First-principles data

DFT (r2SCAN) gives PbNi3Mn4O12 in Im-3 a volume of 9.6 Å³/atom.